r2SCAN+rVV10 gives HgZnTe2 (Pna2_1) a mean Bader atomic volume of mercury of 29.1 Å^3, a mean Bader atomic volume of zinc of 17.0 Å^3 and a mean Bader atomic volume of tellurium of 39.3 Å^3.